non-crystalline (TiO2)0.62(GeO2)0.27(ZrO2)0.11 / r2SCAN+rVV10 (remark: a learned potential made the glass) / Cahill-Pohl minimum thermal conductivity at 300 K 1.1 W/(m K) / Cahill-Pohl minimum thermal conductivity at high temperature 1.4 W/(m K) / longitudinal speed of sound 6.10 km/s / transverse speed of sound 3.27 km/s
non-crystalline Ga18As6Te76 / r2SCAN+rVV10 (remark: a learned potential made the glass; its conductivities tend to be high) / Cahill-Pohl minimum thermal conductivity at 300 K 0.24 W/(m K) / Cahill-Pohl minimum thermal conductivity at high temperature 0.25 W/(m K) / longitudinal speed of sound 2.26 km/s / transverse speed of sound 1.23 km/s
non-crystalline (SnO2)0.808(ZnO)0.155(Ga2O3)0.036 / r2SCAN+rVV10 (remark: a learned potential made the glass) / Cahill-Pohl minimum thermal conductivity at 300 K 0.97 W/(m K) / Cahill-Pohl minimum thermal conductivity at high temperature 1.1 W/(m K) / longitudinal speed of sound 5.22 km/s / transverse speed of sound 2.70 km/s
non-crystalline (SiO2)0.876(P2O5)0.124 / r2SCAN+rVV10 (remark: a learned potential made the glass) / Cahill-Pohl minimum thermal conductivity at 300 K 1.0 W/(m K) / Cahill-Pohl minimum thermal conductivity at high temperature 1.1 W/(m K) / longitudinal speed of sound 5.46 km/s / transverse speed of sound 3.29 km/s
non-crystalline (Al2O3)0.5(Sc2O3)0.5 / r2SCAN+rVV10 (remark: a learned potential made the glass) / Cahill-Pohl minimum thermal conductivity at 300 K 1.3 W/(m K) / Cahill-Pohl minimum thermal conductivity at high temperature 1.6 W/(m K) / longitudinal speed of sound 6.92 km/s / transverse speed of sound 3.82 km/s
non-crystalline Si25Te75 (at.%) / r2SCAN+rVV10 (remark: a learned potential made the glass; its conductivities tend to be high) / Cahill-Pohl minimum thermal conductivity at 300 K 0.23 W/(m K) / Cahill-Pohl minimum thermal conductivity at high temperature 0.23 W/(m K) / longitudinal speed of sound 2.14 km/s / transverse speed of sound 1.18 km/s
non-crystalline (HfO2)0.61(SiO2)0.39 / r2SCAN+rVV10 (remark: a learned potential made the glass) / Cahill-Pohl minimum thermal conductivity at 300 K 0.92 W/(m K) / Cahill-Pohl minimum thermal conductivity at high temperature 1.0 W/(m K) / longitudinal speed of sound 4.73 km/s / transverse speed of sound 2.61 km/s
non-crystalline (HfO2)0.824(Ga2O3)0.176 / r2SCAN+rVV10 (remark: a learned potential made the glass) / Cahill-Pohl minimum thermal conductivity at 300 K 0.90 W/(m K) / Cahill-Pohl minimum thermal conductivity at high temperature 1.0 W/(m K) / longitudinal speed of sound 4.68 km/s / transverse speed of sound 2.42 km/s
non-crystalline Si62N38 (at.%, 2.821 g/cc) / r2SCAN+rVV10 (remark: a learned potential made the glass) / Cahill-Pohl minimum thermal conductivity at 300 K 1.4 W/(m K) / Cahill-Pohl minimum thermal conductivity at high temperature 1.9 W/(m K) / longitudinal speed of sound 9.02 km/s / transverse speed of sound 5.22 km/s
non-crystalline Hf0.56Sc0.33Si0.11O0.734N0.734 / r2SCAN+rVV10 (remark: a learned potential made the glass) / Cahill-Pohl minimum thermal conductivity at 300 K 0.99 W/(m K) / Cahill-Pohl minimum thermal conductivity at high temperature 1.1 W/(m K) / longitudinal speed of sound 5.36 km/s / transverse speed of sound 2.80 km/s
non-crystalline As45S55 / r2SCAN+rVV10 (remark: a learned potential made the glass; its conductivities tend to be high) / Cahill-Pohl minimum thermal conductivity at 300 K 0.32 W/(m K) / Cahill-Pohl minimum thermal conductivity at high temperature 0.33 W/(m K) / longitudinal speed of sound 2.54 km/s / transverse speed of sound 1.37 km/s
non-crystalline Zn20.4Sn13.1W5O61.5 / r2SCAN+rVV10 (remark: a learned potential made the glass) / Cahill-Pohl minimum thermal conductivity at 300 K 0.89 W/(m K) / Cahill-Pohl minimum thermal conductivity at high temperature 0.98 W/(m K) / longitudinal speed of sound 4.70 km/s / transverse speed of sound 2.42 km/s